Computed values

Formula & Symmetry & Functional & Computed aV (lowest direct gap) [eV] & Bulk modulus of elasticity [GPa] \\
\hline
YBiCu2O2Se2 & P4mm & r2SCAN meta-GGA & -5.99 & 86.3 \\
scandium(III) sulfide & R-3m & r2SCAN+rVV10 & 2.01 & 27.5 \\
La2MgO2Se2 & P-4m2 & r2SCAN meta-GGA & -0.54 & 67.4 \\